Calculated properties

DFT (r2SCAN) predicts that RbKTeSe2 [Cmc21] has a volume of the conventional unit cell (20 atoms) of 682.4 Å³ and a volume per atom of 34.12 Å³.

rev-vdW-DF2 gives rhombohedral I1 Ir1 Nd1 [R3̄m] a unit-cell volume (hexagonal axes, Z = 6) of 556.9 Å³.

rev-vdW-DF2 predicts that h-BN [P63/mmc] has a unit cell volume of 35.72 Å³ and a number of atoms in the cell of 4.

vdW-DF2 predicts that 1T-HfSe₂ has a unit-cell volume of 84.30 Å³ and a number of formula units Z of 1.

DFT (PBEsol) predicts that monoclinic Al1 In3 Sb4 [Cm] has a unit-cell volume of 530.9 Å³ and a number of formula units Z of 2.

r²SCAN+SOC gives monoclinic Ag1 Cu1 V10 [C2/m] a unit cell volume of 322.2 Å³ and a number of atoms in the cell of 24.

SevenNet-l3i5 (machine-learned potential) predicts that BaNiPdP4 [I-4m2] has a volume of the conventional unit cell (14 atoms) of 262.7 Å³.

DFT (PBEsol) gives monoclinic Ni1 Pt4 Ru1 Si4 [Pm] a conventional cell volume of 140.9 Å³, a number of formula units Z of 1 and a volume per atom of 14.09 Å³.

DFT (PBEsol) gives cubic Cr4 Nb1 V1 [F4̄3m] a cell volume (24 atoms) of 307.7 Å³.

rVV10 predicts that rhombohedral Hf1 Se6 Sn2 [R3̄] (remark: doubtful: it relaxed to a cell whose proportions differ from the given one's by over 8%) has a volume of the conventional unit cell (hexagonal axes, Z = 3) of 727.0 Å³.

LAK predicts that Mg6BiSbN [F-43m] has a unit cell volume (36 atoms) of 724.9 Å³.

DFT (r2SCAN) predicts that monoclinic Fe1 Sb1 Te1 [P2₁/c] has a cell volume V (12 atoms) of 256.2 Å³.